Computed values

CdSc₂O₄ [P-42m, no. 111]
functional: r²SCAN
unit cell volume: 116.5 Å³
number of formula units Z: 1
volume per atom: 16.65 Å³

In₃AlN₂P₂ [Pmm2, no. 25]
functional: PET-OMAD-S (machine-learned potential)
unit cell volume: 148.4 Å³
number of formula units Z: 1

CsRbMg₂As₂ [P4mm, no. 99]
functional: PET-MAD-S 1.6 (machine-learned potential)
cell volume V: 179.3 Å³
number of formula units Z: 1
volume per atom: 29.89 Å³

Au₄NiIn₂Sn [Pmm2, no. 25]
functional: PET-OMat-S (machine-learned potential)
unit cell volume: 162.1 Å³
number of atoms in the cell: 8
volume per atom: 20.26 Å³

ZrSc₇As₄ [I-42m, no. 121]
functional: HSE
cell volume V (24 atoms): 476.6 Å³

MnCoCuAl [P4mm, no. 99]
functional: GGA-PBEsol
remark: not the ground state
volume of the unit cell (Z = 1): 48.16 Å³

β-cadmium tellurite
functional: rev-vdW-DF2
volume of the conventional unit cell (80 atoms): 1201 Å³
volume per atom: 15.01 Å³

Ag4Zn [Pnma]
functional: r²SCAN
conventional cell volume: 332.4 Å³
number of formula units Z: 4
volume per atom: 16.62 Å³